{"formula": "Ce4O3Cl4", "sg": "Pmm2", "xc": "r²SCAN+U", "number of interstitial electrons per formula unit": 0.18}